{"formula": "LaRh2B2C", "sg": "I4/mmm", "xc": "r2SCAN meta-GGA", "298 K rms displacement ⟨u_c²⟩^(1/2) of lanthanum atoms [Å]": 0.084, "La RMS displacement ⊥ c at 298 K [Å]": 0.074, "298 K rms displacement ⟨u_c²⟩^(1/2) of rhodium atoms [Å]": 0.068, "Rh RMS displacement ⊥ c at 298 K [Å]": 0.066, "298 K rms displacement ⟨u_c²⟩^(1/2) of boron atoms [Å]": 0.074, "B RMS displacement ⊥ c at 298 K [Å]": 0.083}
{"formula": "Y3Rh", "sg": "Cmcm", "xc": "r2SCAN meta-GGA", "first-neighbor distance r(Y–Rh) [Å]": 2.85}